Computed values

| formula | symmetry | functional | result |
|---|---|---|---|
| LaCu4Au8 | I4/mmm | r2SCAN | shear modulus μ 30.2 GPa; Young's modulus 84.2 GPa; ν 0.39; calculated density 14.8 g/cc; bulk modulus of elasticity 132 GPa; A^U 0.79 |
| MnInAlTe4 | I-4 | r²SCAN+rVV10 | pressure coefficient of the band gap dE_g/dP -73.8 meV/GPa; theoretical band-gap deformation potential dE_g/d ln V 2.19 eV; logarithmic volume derivative of the magnetic moment 0.06; bulk modulus of elasticity 29.7 GPa |
| AgSe | Cmcm | r²SCAN+rVV10 | absorption cross section per particle volume (C_abs/V) for a small sphere immersed in water, 400 to 700 nm 14 μm²/μm³; absorption cross section per particle volume (C_abs/V) for a small sphere immersed in water, 700 to 1350 nm 18 μm²/μm³ |
| Ag2SnBi | Pbcm | r²SCAN+rVV10 | absorptive part of the interband relative permittivity at 3 eV 6.6; absorptive part of the interband relative permittivity at 5 eV 4.3 |